Calculations on Cs2(AsF6)F2 (space group C2/m, #12) with r2SCAN yield a total magnetic moment per formula unit of 1.00 μB.
Calculations on Na2NiCoO4 (space group P2/m, #10) with r2SCAN (remark: the magnetic order is undecided) yield a net moment per formula unit of 1.00 μB.
Calculations on Y2GeCl2 (space group R-3m, #166) with r2SCAN+rVV10 yield a magnetic moment of 0.00 μB per formula unit.
With PBEsol, we obtain for schreibersite (Fe3P) a total spin moment of 5.2 μB per formula unit.
Calculations on NaScGaZr2N5 (space group R3m) with r2SCAN yield a total magnetic moment per formula unit of 0.00 μB.
With r2SCAN+rVV10, we obtain for Lu2Cu2In (space group P4/mbm, #127) a magnetic moment of 0.00 μB/formula unit.
Calculations on USb2 (space group P4/nmm, #129) with TASK (remark: not the ground state) yield a total magnetic moment of 2.06 μB/formula unit.
Calculations on Cs2NaLiMn2Te4 (space group C222, #21) with LC-ωPBE (remark: not the ground state) yield a net magnetic moment of 10.0 μB/formula unit.
With r2SCAN+rVV10, we obtain for Ba39TcBi16O16 (space group I4/mmm) a net magnetic moment of 0.00 μB/formula unit.
Calculations on Pb21BiV6O28(PO4)7 (space group R3, #146) with r2SCAN+rVV10 yield a magnetic moment of 0.00 μB per formula unit.
Calculations on GdLaO2 (space group R-3m, #166) with PBEsol (remark: other calculations of this phase find no net moment) yield a total spin moment of 6.78 μB/formula unit.
Calculations on Rb2SrPu2O7 (space group Aem2, #39) with r2SCAN+U yield a total spin moment of 0.00 μB per formula unit.
Calculations on Bi2RuFeO6 (space group Cm) with RPBE (remark: another spin order may be lower) yield a net magnetic moment of 5.78 μB/formula unit.
Calculations on RbFeCoH6 (space group P3m1) with r2SCAN (remark: the magnetic order is undecided) yield a total spin moment per formula unit of 0.00 μB.
Calculations on V4Pt5Au (space group P4/mmm, #123) with r2SCAN yield a magnetic moment per formula unit of 0.00 μB.
Calculations on Ba2ZrTiS6 (space group P21/c, #14) with r2SCAN+rVV10 yield a total magnetic moment of 0.00 μB/formula unit.
Calculations on FeCr(PO4)2 (space group P21/m, #11) with r2SCAN+U yield a magnetic moment per formula unit of 0.00 μB.
Calculations on MgVO3 (space group Cmcm, #63) with r2SCAN+U yield a net moment per formula unit of 0.00 μB.
Calculations on RbBiO3 (space group Fd-3m) with r2SCAN yield a magnetic moment per formula unit of 0.00 μB.
Calculations on AgGa2As (space group Pmm2) with r2SCAN+rVV10 yield a magnetic moment per formula unit of 0.00 μB.
Calculations on Sr16Co7ScNb8O48 (space group Fm-3m, #225) with r2SCAN+U yield a total magnetic moment of 0.00 μB/formula unit.
Calculations on BiMg2AlTe2 (space group P3m1, #156) with r2SCAN+rVV10 yield a net moment per formula unit of 0.00 μB.
Calculations on Sn(SO4)(SeO4) (space group P-3, #147) with r2SCAN+rVV10 yield a total spin moment per formula unit of 0.00 μB.
With r2SCAN+rVV10, we obtain for LaPuBr6 (space group R-3) a net magnetic moment of 5.00 μB per formula unit.
With r2SCAN, we obtain for LiLaPd6B (space group P42/mmc) a magnetic moment per formula unit of 0.00 μB.
Calculations on Mg2Ge3O8 (space group C2/m, #12) with HSE06 yield a total spin moment per formula unit of 0.00 μB.
With r2SCAN+U, we obtain for PtHfTiO6 (space group P312, #149) a net moment of 0.00 μB/formula unit.
Calculations on CsPu2Br5 (space group Immm, #71) with r2SCAN+rVV10 yield a total spin moment of 12.0 μB/formula unit.
With r2SCAN, we obtain for Fe5As (space group Cmmm, #65) (remark: doubtful: it relaxed to a cell whose proportions differ from the given one's by over 8%) a net moment per formula unit of 13.42 μB.
Calculations on YZnSi (space group P63/mmc, #194) with r2SCAN yield a net moment of 0.00 μB/formula unit.
With r2SCAN+rVV10, we obtain for CdGeTeO6 (space group P312, #149) a total magnetic moment of 0.00 μB/formula unit.
With AM05, we obtain for Y3MnAl3Si2 (space group P-62m, #189) (remark: other calculations of this phase find no net moment) a total spin moment per formula unit of 2.00 μB.